When the 2D heterostructure MoO3/HfNCl is calculated with HSE06 with r2SCAN's spin-orbit shift (remark: unreliable, as it has next to no gap), the calculated lower sheet's gap is 3.37 eV and the calculated upper sheet's gap is 3.04 eV.
We ran HSE06 with r2SCAN's spin-orbit shift on the 2D heterostructure Mg(OH)2/WSTe and found that its calculated lower sheet's gap is 1.65 eV and its calculated upper sheet's gap is 4.69 eV.